| Compound | Space group | Method | Remark | Net moment per formula unit [μB] |
|---|---|---|---|---|
| Cu4NbS4Cl | C2, monoclinic | r2SCAN+rVV10 | - | 0.00 |
| Sr2SeCl2 | P-3m1 | r2SCAN+rVV10 | - | 0.00 |
| Mn4FePtCo4 | P4mm, tetragonal | AM05 | another spin order may be lower | 19.84 |
| MnBe5Te6 | Cm, monoclinic | PBEsol | another spin order may be lower | 5.00 |
| Ti2V3C4 | C2/m, monoclinic | r2SCAN | - | 0.00 |
| Be2TeSe | Pna21 | r2SCAN+rVV10 | - | 0.00 |
| YCr(BO3)2 | R-3, rhombohedral | r2SCAN+U | - | 3.0 |
| HfAl7 | Fm-3m | r2SCAN | - | 0.00 |
| HfIrSi | Pnma, orthorhombic | revTPSS | - | 0.00 |
| GdIBr | P63mc | r2SCAN+rVV10 | the magnetic order is undecided | 8.00 |
| antiperovskite Co3SnC | - | PBEsol | - | 1.4 |
| Cs2Ca2BiSb | Pmma | r2SCAN+rVV10 | - | 0.00 |
| EuMgSb | I4/mmm, tetragonal | WC | another spin order may be lower | 6.99 |
| Ba4Bi2HgZnO12 | R-3, rhombohedral | r2SCAN | - | 0.00 |
| 1T-ZrS2 | P-3m1, trigonal | r2SCAN+D4 | - | 0.00 |
| NaNiSiO4 | P212121 | r2SCAN | - | 0.00 |
| Ta2W2As | Imm2, orthorhombic | r2SCAN | - | 0.00 |
| HfZrSb | I4/mmm, tetragonal | r2SCAN | - | 0.00 |
| FeCoPt | P3m1, trigonal | LDA | another spin order may be lower | 4.58 |
| MnGeO | Pmn2_1, orthorhombic | r2SCAN | - | 0.00 |
| Fe3Si | Fm-3m, cubic | r2SCAN | - | 6.55 |
| KAg7Ta4Nb4O24 | I4mm, tetragonal | HSE06 | - | 0.00 |
| AlSb2Te | P4/mmm, tetragonal | r2SCAN+rVV10 | - | 0.00 |
| Mg16S15I | I-43m, cubic | r2SCANh | - | 0.00 |
| GdAgHg22Cd8S32 | P-42m, tetragonal | r2SCAN+rVV10 | the magnetic order is undecided | 7.00 |
| TiMoFe2 | P4/mmm, tetragonal | PBE | another spin order may be lower | 1.91 |
| TaCrAl6 | P4/mmm, tetragonal | LDA | another spin order may be lower | 1.02 |
| VNbO4 | Cmmm, orthorhombic | r2SCAN | other calculations of this phase find no net moment | 2.00 |
| Co4Cu3 | I4/mmm | r2SCAN | another spin order may be lower | 6.94 |
| Zr2TiAg3 | P4/mmm, tetragonal | WC | doubtful; another spin order may be lower | 0.88 |
| MnCoPI | P3m1, trigonal | PBEsol | another spin order may be lower | 4.44 |
| LiMnPO4 | P-42c, tetragonal | r2SCAN0 | another spin order may be lower | 5.00 |